DFT results

tetragonal intermetallic Al<sub>5</sub>MoRh<sub>4</sub> (space group P4/mmm) / DFT (LDA) (remark: doubtful) / unit cell volume (10 atoms) 132.5 Å³ / volume per atom 13.25 Å³